Simulation summary

Q: What does Boltzmann equation in the hybrid HSE06 give for La2ZnTiO6 (lanthanum zinc titanate) (P21/c) (temperature: 300)?
A: The direction-averaged lattice thermal conductivity κ_lat at room temperature from the HSE06 phonon BTE is 3.12 W/m-K, the smallest eigenvalue of κ_lat (HSE06, phonon BTE, T = 300 K) is 2.64 W/m-K, the anisotropy factor κ_lat(max)/κ_lat(min) at room temperature from the BTE with the HSE06 hybrid functional is 1.34, the phonon ⟨Γ/ω⟩ at room temperature (HSE06, BTE) is 3.88 % and the relative coherence contribution to the lattice thermal conductivity at room temperature (BTE, HSE06) is 16.41 %.

Q: What does r2SCAN give for Ti3MoRh2 (P4/mmm)?
A: The Mo-site V_zz is 10.1 ×10²¹ V/m², the η_Q(Mo) is 0.00, the Mo quadrupolar coupling constant C_Q (absolute value) is 5.39 MHz, the highest zero-field quadrupole resonance frequency of the Mo nuclei is 1.62 MHz, the Rh-site V_zz is -6.41 ×10²¹ V/m² and the η_Q(Rh) is 0.00.